First-principles data

Task: estimate the r2SCAN+rVV10 result for ZnGa2Te4 (I-42m).
Answer: net magnetic moment 0.00 μB per formula unit

Q: What does r2SCAN+rVV10 give for Zr₂MoCd (P4/mmm)?
A: The magnetic moment per formula unit is 0.00 μB.